Simulation summary

Cu2SbCl6 (C2), 121Sb Mössbauer spectrum; r2SCAN+rVV10; average Mössbauer isomer shift (IS) referenced to InSb -9.00 mm/s
rhombohedral CrSc3O6 (#148); revPBE (remark: the highest polar mode's); ωTO(Γ) 590 1/cm
orthorhombic Ni2CoO5B (#55); r2SCAN+U; hole effective mass along b 1.1 mₑ; hole effective mass along [100] 2.8 mₑ; c-axis hole effective mass 3.2 mₑ
tetragonal FeMgSc2 (#123); r2SCAN meta-GGA; magnetisation μ0M 0.14 T; spin polarisation P(EF) -17 %
tetragonal La5Sb4As (#139); HSE06 hybrid DFT; calculated fundamental gap including spin–orbit effects 0.00 eV
monoclinic NaRbCN2 (#13); r2SCAN with spin–orbit coupling; SOC-induced valence-band spin splitting 0.00 meV; VB spin-splitting coefficient α 0.00 eV Å; spin-splitting energy ΔE (CB) 0.00 meV; conduction band spin splitting parameter αc 0.00 eV Å
AlAs(110) deposited on HgI2(001); r2SCAN+rVV10 with HSE06 band edges; VBM of AlAs relative to HgI2 0.68 eV; CBM of AlAs relative to HgI2 0.89 eV
Nb3MoN4 (P-6m2), +1.5% biaxial strain in the (0001) plane, other dimensions held; DFT-LDA; density of states N(E) averaged over approximately EF ± 0.2 eV 0.296 states/eV per atom
monoclinic K3LuP2O8 (#11), absolute temperature 300 K; r2SCAN meta-GGA; v_median of heat carriers along the axis of largest κ 2.1 km s⁻¹; median τ of heat-carrying phonons along the κ_max direction 3.4 ps
orthorhombic In2PSb (#26); PET-OMat-S (machine-learned potential); minimum optical phonon frequency ω_min at the Γ point (imaginary modes negative) 35.52 1/cm
monoclinic InMg2AgSe4(11-2) (#8); r2SCAN+rVV10; γ_surf 0.57 J/m^2
tetragonal HgBaF4 (#123); r2SCAN meta-GGA (remark: doubtful: two programs disagree under PBEsol); imaginary part of the refractive index at 193 nm 0.514
hexagonal Al5Fe2 (#194); r2SCAN meta-GGA; bulk modulus K 119 GPa
triclinic C9H7NaO7(101) (#2), terminated by O over H, from the bulk band edges; HSE06 hybrid DFT; surface ionization energy 7.26 eV
orthorhombic In4Se3 (#58); r2SCAN+rVV10; energy separation between the two highest valence bands 0.23 eV
tetragonal FeMo4B3 (#140); r2SCAN meta-GGA; bulk modulus K 297 GPa
MnOs (Pm-3m); r2SCAN meta-GGA; shear modulus of elasticity 141 GPa; Young's modulus (Y) 359 GPa
cubic Ti2MgSe4 (#227), double counting: fixed, bands: pbesol, kelvin: 600; PBEsol+DMFT at 600 K with a fixed double counting; magnetic-ion PDOS normalized to the total DOS at the poorer DMFT gap edge (0 when the gap is absent or determined by a wide band) 0.00 %
rhombohedral Sn2InPd4Ca (#166); r2SCAN meta-GGA; unscreened Drude plasma energy 5.92 eV; lowest principal unscreened plasma frequency 5.22 eV; lowest plasmon frequency 12.17 eV; negative of the ratio of the real to the imaginary part of the permittivity at 633 nm 0.39; total solar absorptance of an opaque surface 37 %; visible light transmittance of a 10 nm film 39 %
Au(100) grown on CoF2(110); r2SCAN+rVV10 (remark: this method failed a lab check: work of separation); work of separation per unit area 0.660 J/m^2
KMn(HSO4)(SO4)·2H2O (P1); r2SCAN+U; effective density of states in the valence band at room temperature 7.4e+20 per cm³; energy offset ΔE to the next same-spin valence band 0.01 eV; ΔE to VB top of opposite spin 1.25 eV
trigonal Zn2Au2MgSc (#164); r2SCAN meta-GGA; electric field gradient (EFG) Vzz at scandium nuclei -1.54 ×10²¹ V/m²; asymmetry parameter of the electric field gradient at Sc 0.00; absolute value of the nuclear quadrupole coupling constant of scandium 8.19 MHz; highest Sc NQR frequency 1.75 MHz; electric field gradient (EFG) Vzz at magnesium nuclei -0.77 ×10²¹ V/m²; asymmetry parameter of the electric field gradient at Mg 0.00
tetragonal Zr6Ge2O (#128); r2SCAN meta-GGA; total magnetic moment per atom 0.00 Bohr magnetons per atom
InGa3Te2Se2 (R3m), -0.5% biaxial strain in the (0001) plane; r2SCAN+D3(BJ); minimum optical phonon frequency ω_min at the Γ point (imaginary modes negative) 17.83 1/cm